SrNiTeO6 in P312, #149; r²SCAN+U; electron density of states mass 4.5 m_e; effective density of conduction states at 300 K 2.4e+20 per cm³; distance to the next conduction band 0.38 eV; hole mass 6.5 m_e; hole density of states mass 9.1 m_e; effective density of valence states at 300 K 6.9e+20 per cm³
B4As4S7 in P-1; r²SCAN+rVV10; magnetic moment 0.0 μB/atom
NiIr2 in Immm; r2SCAN; root mean square Fermi speed 0.45 ×10⁶ m/s; coupling weighted logarithmic mean phonon energy 18 meV; coupling weighted root mean square phonon energy 20 meV; lambda times mean square phonon energy 140 meV²; phonon energy below which half of lambda lies 19 meV; highest phonon energy 30 meV
CuFe2CoNi in P4mm, #99; PBEsol; formation energy 0.0 eV/atom
Ag3Ge5P6 in I-43m, #217, palladium-on-silver substitution (Pd(Ag)); a hydrogen-like model (on r²SCAN+rVV10's band mass) (remark: a hydrogen-like estimate); defect's deepest level, from the nearer band edge 0.03 eV; dopant acceptor level above the valence-band top 0.03 eV
tetraindium tritelluride (010) [Pnnm] on a thorium(IV) phosphide (110) [I-43d] substrate; r²SCAN+rVV10; work of separation 0.937 J/m²; shortest distance across 2.51 Å; interface dipole 0.197 eV
Al2SbAs in I-42d; r²SCAN+rVV10; mean phonon frequency (Al) 290 cm-1; mean phonon frequency (Sb) 125 cm-1; mean phonon frequency (As) 171 cm-1
TiGeRuO6 in P21/c, #14; r2SCAN; largest atomic moment 0.89 μB; magnetisation 0.00 T; lead of parallel spins over the best other order -63 meV per magnetic atom
Ag2TeO4 (silver tellurate) in Fddd, #70; r2SCAN; quadrupole coupling size (O) 8.89 MHz; highest NQR line (O) 2.64 MHz
TlPb6BiNiSi6O21 in R3c, #161; HSE06; calculated least direct gap 3.69 eV
CaAgAu2Zn2 in P-3m1, #164; r2SCAN; reflectance (450 nm) 73 %; reflectance (550 nm) 72 %; reflectance (633 nm) 71 %; reflectance (650 nm) 71 %
AgAl2SbTe2 in I-4m2, carriers: holes; a model fitted to full electron-phonon transport (PBEsol, on bands fitted to HSE06's, with spin-orbit coupling) (remark: not converged); best power factor with holes, as a mean over directions, by a model fitted to full matrix elements 13 μW/(cm K²)
C15H10CdO6 in P2/c, #13, self-localized electron; r²SCAN+rVV10 (remark: no self-trapped carrier was found); trapping energy 0.00 eV
LaZnPO in R-3m, #166, uniaxial strain ε = -4.5% along [11-20]; PBEsol; lowest optical phonon at the zone centre (negative if imaginary) 70.70 cm⁻¹
GeSb2Te4 (GST124) in R3m, #160, fluorine-on-tellurium substitution (F(Te)), on the 3a site, fractional coordinates 0, 0, 0.11; r²SCAN+rVV10 with HSE06 band edges; transition level above valence band (0/-1) 0.00 eV; transition level below conduction band (0/-1) 0.40 eV
ScPd2Sn2 in Pmmn, #59, (001) surface plane, outermost layer a half-occupied layer of Sn, subsurface Pd; r2SCAN; tensile surface stress averaged over directions 1.8 N/m